compound & symmetry & functional & result & measured \\
\hline
shandite-type Ni$_3$Pb$_2$Se$_2$ & - & r²SCAN & ε$_2$ at 0.5 eV excluding the intraband (Drude) term 55; ε$_2$ at 0.75 eV excluding the intraband (Drude) term 37; ε$_2$ at 1 eV excluding the intraband (Drude) term 25; ε$_2$ at 1.25 eV excluding the intraband (Drude) term 20; ε$_2$ at 1.5 eV excluding the intraband (Drude) term 19; ε$_2$ at 2 eV excluding the intraband (Drude) term 19 & - \\
monoclinic Cs$_6$Au$_2$OBr$_2$ & #12 & r²SCAN+rVV10 & average volume of cesium atoms by Bader partitioning 39.3 Å^3; average volume of gold atoms by Bader partitioning 50.8 Å^3; average volume of oxygen atoms by Bader partitioning 20.3 Å^3; average volume of bromine atoms by Bader partitioning 46.1 Å^3 & - \\
cubic Na$_4$Si$_{23}$ & #223 & r²SCAN, quasi-harmonic to first order & mean linear thermal expansion coefficient at 300 K from r2SCAN 8.64 ppm/°C; average linear thermal expansion coefficient from 300 to 1000 K calculated with r2SCAN 9.9 ppm/°C; r2SCAN Grüneisen parameter γ at 300 K 1.17; (∂P/∂T)_V at 300 K (r2SCAN) 2.11 MPa/K & linear thermal expansion coefficient 20 10⁻⁶/K (type I clathrate, 298 K), Grüneisen parameter 2.68 (type I clathrate, 298 K) \\
triclinic Ni$_8$SnAs$_2$ & #2 & r²SCAN & Fermi-level density of states g(E$_F$) in the presence of SOC 0.56 per eV per atom & - \\
rhombohedral Ti$_3$ON & #161 & r²SCAN, with independent particles & extinction coefficient k of the film at 248 nm 2.17; Re(ñ) of the film at 248 nm 1.52 & - \\
Cs2HfCl4F2 & C2/m & r²SCAN+rVV10 & m$_e$*[010] 1.0 m_e; electron effective mass along a direction 23° from [001] 12 m_e & - \\
tetragonal BeSO$_4$ & #82 & RPBE & E$_f$ -1.66 eV/atom & formation enthalpy -1200.8 kJ/mol, or -2.0742 eV/atom (tetragonal, 298 K) \\
triclinic V$_7$Sb$_3$O$_{24}$ & #1 & r²SCAN+U & E$_{hull}$ 0.0 meV/atom; ρ 3.44 g/cc; DFT+SOC formation energy -2.120 eV/atom & - \\